Simulation summary

[PBEsol+DMFT] ScRuCo2C (P4/mmm): Sommerfeld coefficient = 16.225 mJ/(mol K²)
[DFT-r2SCAN] CaBi2HfO6 (No. 146): phonon entropy Sph(50 K) = 30 J/(mol K), phonon entropy Sph(100 K) = 81 J/(mol K), phonon entropy Sph(200 K) = 177 J/(mol K), phonon entropy Sph(298 K) = 254 J/(mol K), phonon entropy Sph(600 K) = 411 J/(mol K), phonon entropy Sph(1000 K) = 535 J/(mol K)
[DFT-r2SCAN] YRhPdGe2 (No. 119): convex hull distance ΔE_hull = 39 meV per atom, energy of cohesion = 5.14 eV/atom, DOS at EF = 0.56 per eV per atom, γ_band = 6.65 mJ/(mol K²), crystallographic density Dx = 8.32 g/cm3
[r2SCAN, quasi-harmonic to first order, at constant pressure, with the electrons' part, if any] CaWN2 (P21/m): heat capacity at constant pressure at 300 K (r2SCAN) = 77.6 J/(mol K)
[DFT-r2SCAN] Y7AsS5 (No. 63): convex hull distance ΔE_hull = 33 meV per atom, energy of cohesion = 5.58 eV/atom, DOS at EF = 0.45 per eV per atom, γ_band = 13.8 mJ/(mol K²), crystallographic density Dx = 4.90 g/cm3
[DFT-r2SCAN] Ba2Sr2Y2Cu6O13 (Fmm2): constant-volume heat capacity (Cv, 50 K) = 115 J/(mol K), constant-volume heat capacity (Cv, 100 K) = 278 J/(mol K), constant-volume heat capacity (Cv, 200 K) = 450 J/(mol K), constant-volume heat capacity (Cv, 298 K) = 525 J/(mol K), constant-volume heat capacity (Cv, 600 K) = 595 J/(mol K), constant-volume heat capacity (Cv, 1000 K) = 612 J/(mol K)
[DFT-r2SCAN] Yb2SnNbO6 (No. 12): convex hull distance ΔE_hull = 245 meV per atom, energy of cohesion = 5.82 eV/atom, DOS at EF = 1.06 per eV per atom, γ_band = 25.0 mJ/(mol K²), crystallographic density Dx = 7.60 g/cm3, E_form (SOC) = -2.748 eV/atom
[PBEsol+DMFT] Co3Ni (No. 194), [1-100] axis strained by -2.4%, remaining dimensions unchanged: Sommerfeld coefficient = 77.28 mJ/(mol K²)
[DFT-r2SCAN] In3Ga (No. 44): energy of cohesion = 2.44 eV/atom, DOS at EF = 0.44 per eV per atom, γ_band = 4.12 mJ/(mol K²), crystallographic density Dx = 6.97 g/cm3
[DFT-r2SCAN] YCo2Al5 (No. 71): convex hull distance ΔE_hull = 96 meV per atom, energy of cohesion = 4.38 eV/atom, DOS at EF = 0.54 per eV per atom, γ_band = 10.16 mJ/(mol K²), crystallographic density Dx = 4.41 g/cm3
[DFT-r2SCAN] half-Heusler DyPtSb: constant-volume heat capacity (Cv, 50 K) = 33.3 J/(mol K), constant-volume heat capacity (Cv, 100 K) = 58.8 J/(mol K), constant-volume heat capacity (Cv, 200 K) = 70.2 J/(mol K), constant-volume heat capacity (Cv, 298 K) = 72.6 J/(mol K), constant-volume heat capacity (Cv, 600 K) = 74.4 J/(mol K), constant-volume heat capacity (Cv, 1000 K) = 74.7 J/(mol K)
[DFT-r2SCAN] WPd4Pt4 (No. 139): convex hull distance ΔE_hull = 0.0 meV per atom, energy of cohesion = 5.41 eV/atom, DOS at EF = 0.94 per eV per atom, γ_band = 19.98 mJ/(mol K²), crystallographic density Dx = 16.99 g/cm3, E_form (SOC) = -0.169 eV/atom